Simulation summary

crystal, symmetry, theory, conventional cell volume (Z = 1) [Å³]
Ca5Au4Al, P4/mmm, DFT-r2SCAN, 239.7